* CaGaAlSe2S2 in P21, -1.6% biaxial strain in the (010) plane: PBEsol wavenumber of the lowest-lying optical phonon at the Brillouin zone centre (negative if imaginary) 38.41 cm⁻¹, average ε∞ 5.919, polarization-averaged long-wavelength refractive index 2.433
* ordered Ga₀.₅Al₁.₅NP in P3m1, #156, +4.5% biaxial strain parallel to (0001): r2SCAN wavenumber of the lowest-lying optical phonon at the Brillouin zone centre (negative if imaginary) 91.00 cm⁻¹
* LaNi4In in F-43m: PBEsol wavenumber of the lowest-lying optical phonon at the Brillouin zone centre (negative if imaginary) 102.1 cm⁻¹
* ordered Sc₁.₅Ga₀.₅YN₃ in P3m1, #156: PBEsol (remark: doubtful: two programs disagree under PBEsol) wavenumber of the lowest-lying optical phonon at the Brillouin zone centre (negative if imaginary) -77.55 cm⁻¹
* alpha-dimagnesium tricarbide, -2.4% biaxial strain parallel to (001): PBEsol wavenumber of the lowest-lying optical phonon at the Brillouin zone centre (negative if imaginary) 97.47 cm⁻¹, average ε∞ 5.631, polarization-averaged long-wavelength refractive index 2.373
* CuAl2-type Ta2Ni in I4/mcm, +1% biaxial strain in the (100) plane: EAM (force field) wavenumber of the lowest-lying optical phonon at the Brillouin zone centre (negative if imaginary) 72.34 cm⁻¹
* ZnTeO₄ in P2/c, #13, external pressure of 12 GPa: PBEsol wavenumber of the lowest-lying optical phonon at the Brillouin zone centre (negative if imaginary) 136.7 cm⁻¹
* RaAuSeF in P4/nmm, #129, (110) in-plane biaxial strain of -1.5%, no out-of-plane cell relaxation: HSE06 wavenumber of the lowest-lying optical phonon at the Brillouin zone centre (negative if imaginary) -51.03 cm⁻¹
* V7Fe in I4/mmm: PBEsol wavenumber of the lowest-lying optical phonon at the Brillouin zone centre (negative if imaginary) 158.9 cm⁻¹
* ordered Mg₀.₅Zn₀.₅O in R-3m, #166: r2SCAN wavenumber of the lowest-lying optical phonon at the Brillouin zone centre (negative if imaginary) 167.1 cm⁻¹, average ε∞ 3.708, polarization-averaged long-wavelength refractive index 1.926, signed birefringence (nε − nω) -0.016
* BaRh₂GaAs in I4mm, #107, +1% biaxial strain parallel to (100): SevenNet-0 (machine-learned potential) wavenumber of the lowest-lying optical phonon at the Brillouin zone centre (negative if imaginary) 56.47 cm⁻¹
* Co₂FeAl in Fm-3m, #225, (001) in-plane biaxial strain of -3%, no out-of-plane cell relaxation: SevenNet-0 (machine-learned potential) wavenumber of the lowest-lying optical phonon at the Brillouin zone centre (negative if imaginary) 186.7 cm⁻¹
* Sc₃Ni₂Zn in P4/mmm, #123: SevenNet-l3i5 (machine-learned potential) wavenumber of the lowest-lying optical phonon at the Brillouin zone centre (negative if imaginary) 69.11 cm⁻¹
* ordered Cd₀.₅Zn₀.₅Te in P-4m2, #115: HSE06 wavenumber of the lowest-lying optical phonon at the Brillouin zone centre (negative if imaginary) 35.21 cm⁻¹
* AgMn₂InTe₄ in I-42m, #121, +1.5% biaxial strain parallel to (001): PBEsol wavenumber of the lowest-lying optical phonon at the Brillouin zone centre (negative if imaginary) 36.49 cm⁻¹
* Mo₂RhAl₉ in P312, #149: PBEsol wavenumber of the lowest-lying optical phonon at the Brillouin zone centre (negative if imaginary) 121.1 cm⁻¹, phonon-limited basal-plane resistivity at 300 K 42.63 μΩ cm, ρc (phonon-limited, 300 K) 55.34 μΩ cm, λep 0.260, electron mean free path (EMFP) at 300 K 8.199 nm
* PtGe2 in Pnnm, +1% biaxial strain in the (001) plane: PET-OMAD-S (machine-learned potential) wavenumber of the lowest-lying optical phonon at the Brillouin zone centre (negative if imaginary) 68.77 cm⁻¹
* Cd₂HgS₂Te in P3m1, #156: r2SCAN wavenumber of the lowest-lying optical phonon at the Brillouin zone centre (negative if imaginary) 20.02 cm⁻¹
* ordered GaP₀.₇₅Sb₀.₂₅ in P3m1, #156: PBEsol wavenumber of the lowest-lying optical phonon at the Brillouin zone centre (negative if imaginary) 41.35 cm⁻¹
* TaNbW2Mo8 in P-1, +2.4% biaxial strain in the (100) plane: r2SCAN wavenumber of the lowest-lying optical phonon at the Brillouin zone centre (negative if imaginary) 114.9 cm⁻¹
* CsScS₂ in P6₃/mmc, #194, under uniaxial strain of -4.5% in the [1-100] direction: PBEsol wavenumber of the lowest-lying optical phonon at the Brillouin zone centre (negative if imaginary) 49.61 cm⁻¹
* BaSr3S4 in P4/mmm: PBEsol wavenumber of the lowest-lying optical phonon at the Brillouin zone centre (negative if imaginary) 52.89 cm⁻¹, average ε∞ 4.891, isotropic average of the lattice thermal conductivity tensor at 300 K 5.772 W/m-K, phonon thermal conductivity κph in the plane normal to c at 300 K 6.441 W/m-K, lattice contribution to the c-axis thermal conductivity at 300 K 4.433 W/m-K, isotropic average of the lattice thermal conductivity tensor at 300 K in the absence of isotopic disorder 5.801 W/m-K
* V3C2N in Immm, +0.5% biaxial strain in the (001) plane: MACE-MPA-0 (machine-learned potential) wavenumber of the lowest-lying optical phonon at the Brillouin zone centre (negative if imaginary) 130.9 cm⁻¹
* Ni₃In in I4/mmm, #139: PET-OMat-S (machine-learned potential) wavenumber of the lowest-lying optical phonon at the Brillouin zone centre (negative if imaginary) 145.4 cm⁻¹